Simulation summary

| crystal | space group | method | result |
|---|---|---|---|
| tetragonal Ag$_2$MnGeO$_5$ | No. 129 | PBE+U | cell volume 242.3 Å³; number of formula units Z 2; volume per atom 13.46 Å³ |
| Cd4GeS6 | Cc | r2SCANh | volume of the unit cell (Z = 4) 1045 Å³ |
| LuFe4Si2 | Cmmm | DFT-r2SCAN | volume of the conventional unit cell 198.9 Å³; number of formula units Z 2; volume per atom 14.21 Å³ |
| tetragonal NbAu | No. 123 | HISS | unit-cell volume (Z = 1) 34.43 Å³ |